First-principles data

formula, symmetry, theory, unit cell volume (Z = 4) [Å³]
rock-salt InN, "Fm-3m, No. 225", DFT-LDA, 97.19